DFT (r2SCAN) predicts that Ga(OH)₂Cl in C2/c has a cell volume (Z = 4) of 386.4 Å³.